crystal, space group, system, functional, remark, charge state stable across the entire band gap [e]
zinc-blende SiGe, F-43m, "C on Si's site next to Sb on Si's site, an ordered alloy", HSE06, C_Si–Sb_Si(+1) can rearrange into a lower defect; shallow levels aren't counted, 1